When RhPSe (P213) is calculated with r2SCAN, the average atomic basin volume of rhodium from Bader analysis is 15.3 Å³, the average atomic basin volume of phosphorus from Bader analysis is 15.3 Å³ and the average atomic basin volume of selenium from Bader analysis is 18.8 Å³. When Hf2Zr2Ti3 intermetallic (C2/m) is calculated with r2SCAN, the hyperbolic bandwidth is 0.00 eV and the avg. Im ε_inter for λ from 800 to 2500 nm is 48. When Ga4SnO8 (gallium tin oxide) (C2/m) is calculated with strained cells' levels (r2SCAN, without spin-orbit coupling), the deformation potential Ξ of the conduction band is 7.4 eV. When Sr2BiS4 (strontium bismuth sulfide) (Pbam) is calculated with r2SCAN+rVV10, the imaginary part of the interband dielectric function at 3 eV is 1.2 and the imaginary part of the interband dielectric function at 5 eV is 8.9. We ran PET-OMat-S (machine-learned potential) on MgZn2Ge3As6 (C2) and found that its mean atomic volume is 24.2 Å^3/atom. When Sc3Mg3IrGe2 (scandium magnesium iridium germanide) (P-62m) is calculated with r2SCAN, the ħω_p (intraband, unscreened) is 2.76 eV, the lowest bare plasma energy over all polarisations is 2.51 eV, the lowest bulk plasmon energy is 15.08 eV, the fraction of incident sunlight absorbed by an opaque specimen is 49 %, the VLT (10 nm film) is 30 % and the hyperbolic bandwidth is 0.00 eV. We ran r2SCAN on the (101) face of LaAl4 intermetallic (I4/mmm) (terminated by a half layer of La over Al) and found that its half the trace of the surface stress tensor (tensile positive) is 0.8 N/m. When the N_O defect in scheelite-type YVO4 is calculated with r2SCAN with HSE06 band edges (remark: further charges may be stable), the zero-phonon line for electron capture in charge state 0 is 2.28 eV. We ran r2SCAN on SrMg2Ag (Cmcm) and found that its imaginary part of the interband dielectric function at 3 eV is 3.8 and its imaginary part of the interband dielectric function at 5 eV is 1.5. We ran r2SCAN on Sc8RhPt2 (C2/m) and found that its shortest Sc–Pt bond length is 2.66 Å and its shortest Sc–Rh bond length is 2.74 Å. We ran r2SCAN on BaNi5Sb3 (barium nickel antimonide) (Cmcm) and found that its density of states at the Fermi energy including spin-orbit interaction is 0.55 per eV per atom. We ran r2SCAN on ScMgZrRu intermetallic (P4mm) and found that its shortest Sc–Ru bond length is 2.78 Å, its shortest Zr–Ru bond length is 2.80 Å and its shortest Mg–Zr bond length is 3.16 Å.